First-principles data

When Dy₂GeO₅ in C2/c, no. 15 is calculated with r2SCAN meta-GGA (remark: without LO-TO splitting), the highest optical phonon frequency at Γ is 824 1/cm. We ran SevenNet-0 (machine-learned potential) on Sr₂ZnCdO₂Se₂ in Cm, no. 8 (remark: without LO-TO splitting) and found that its highest optical phonon frequency at Γ is 472 1/cm. When MnPt₂ in Immm, no. 71 is calculated with HSE12s (remark: not the ground state; without LO-TO splitting), the highest optical phonon frequency at Γ is 208 1/cm. We ran DFT (PBEsol) on PbMgC2O6 in R-3 (on the lattice of BaMgC2O6) (remark: without LO-TO splitting) and found that its highest optical phonon frequency at Γ is 1398 1/cm.